DFT results

Within r²SCAN+rVV10, cubic BP (110) on an α-CdP2 (100) substrate is found to have a work of interfacial separation of 0.71 J/m^2, a d_min (film–substrate) of 2.07 Å and an interface dipole (ID) of 1.31 eV. Within r²SCAN+rVV10, rhombohedral InSe (0001) on a cubic CdS (111)B substrate, coincidence cell 2 is found to have a work of interfacial separation of 0.410 J/m^2, a d_min (film–substrate) of 2.63 Å and an interface dipole (ID) of -0.259 eV. P6/mmm SrPd5(0001) on I4/mcm V5Si3(101), fit 2 was studied in r²SCAN+rVV10, where its work of interfacial separation equals 4.47 J/m^2, its d_min (film–substrate) equals 2.38 Å and its work function difference (SrPd5 minus V5Si3) equals 1.27 eV. Fm-3m TiN(100) on P-31m BaSb2O6(11-20) was studied in r²SCAN+rVV10 (remark: this method failed a lab check: work of separation), where its work of interfacial separation equals 2.30 J/m^2.